DFT results

LaSn₃(110) grown on rhombohedral MoS₂(0001) / r²SCAN+rVV10 / shortest distance across: 3.00 Å / interface dipole: -1.39 eV